Simulation summary

| Compound | Symmetry | Method | Result |
|---|---|---|---|
| Cs2VI4Br2 | P-1 | r2SCAN+U+rVV10 | nearest neighbours (V–Br) 2.42 Å; nearest neighbours (V–I) 2.77 Å; nearest neighbours (Cs–Br) 3.72 Å |
| Sc4MgRh2 | R-3m | DFT (r2SCAN) | nearest neighbours (Sc–Rh) 2.54 Å; nearest neighbours (Sc–Mg) 2.87 Å |
| La3RuAl | P-1 | DFT (r2SCAN) | nearest neighbours (La–Ru) 2.53 Å; nearest neighbours (Al–Al) 2.66 Å |
| NbRuRhPt | Pmmm | DFT (r2SCAN) | nearest neighbours (Nb–Ru) 2.72 Å; nearest neighbours (Rh–Pt) 2.72 Å |
| BaSrCuGe | R3m | r2SCAN+rVV10 | nearest neighbours (Cu–Ge) 2.51 Å; nearest neighbours (Sr–Cu) 3.20 Å; nearest neighbours (Ba–Ge) 3.32 Å |
| Ti2MnRh2CuAl2 | P-4m2 | DFT (r2SCAN) | nearest neighbours (Ti–Mn) 2.56 Å; nearest neighbours (Ti–Rh) 2.56 Å; nearest neighbours (Mn–Al) 2.59 Å; nearest neighbours (Rh–Al) 2.59 Å; nearest neighbours (Cu–Al) 2.61 Å |
| HfZrCu2Ga2 | P-6m2 | DFT (r2SCAN) | nearest neighbours (Cu–Ga) 2.44 Å; nearest neighbours (Zr–Cu) 2.77 Å; nearest neighbours (Hf–Ga) 2.82 Å |
| NaRuCl5 | C2/c | r2SCAN+rVV10 | nearest neighbours (Ru–Cl) 2.29 Å; nearest neighbours (Na–Cl) 2.80 Å |
| Dy3CoGaSe7 | P63 | DFT (r2SCAN) | nearest neighbours (Ga–Se) 2.38 Å; nearest neighbours (Co–Se) 2.58 Å; nearest neighbours (Dy–Se) 2.87 Å |
| YMgSb | I4/mmm | r2SCAN+rVV10 | nearest neighbours (Mg–Sb) 3.04 Å; nearest neighbours (Y–Sb) 3.06 Å |
| HfZr2N3 | Immm | DFT (r2SCAN) | nearest neighbours (Hf–N) 2.24 Å; nearest neighbours (Zr–N) 2.28 Å |
| MnCl3 | C2/c | r2SCAN+U+rVV10 | nearest neighbours (Mn–Cl) 2.27 Å |
| C12H16Cl3Cu3N4 | P-1 | r2SCAN+rVV10 | nearest neighbours (H–C) 1.08 Å; nearest neighbours (N–C) 1.34 Å; nearest neighbours (N–Cu) 1.91 Å; nearest neighbours (Cu–Cl) 2.24 Å |
| Mg3Al14O24 | Cm | DFT (r2SCAN) | nearest neighbours (Al–O) 1.74 Å; nearest neighbours (Mg–O) 1.88 Å |
| Sc3FeGa3Sn2 | P-62m | DFT (r2SCAN) | nearest neighbours (Fe–Ga) 2.56 Å; nearest neighbours (Sc–Fe) 2.60 Å; nearest neighbours (Ga–Sn) 2.82 Å |
| Ra2SrUO6 | P21/c | DFT (r2SCAN) | nearest neighbours (U–O) 2.09 Å; nearest neighbours (Sr–O) 2.47 Å; nearest neighbours (Ra–O) 2.78 Å |
| HgZnS2 | Pmn21 | DFT (r2SCAN) | nearest neighbours (Zn–S) 2.32 Å; nearest neighbours (Hg–S) 2.54 Å |
| CsSr4(BO3)3 | Ama2 | DFT (r2SCAN) | nearest neighbours (B–O) 1.36 Å; nearest neighbours (Sr–O) 2.52 Å; nearest neighbours (Cs–B) 3.01 Å |